First-principles data

* CaCu5 [P6/mmm]: WC volume of the conventional unit cell 88.06 Å³, number of formula units Z 1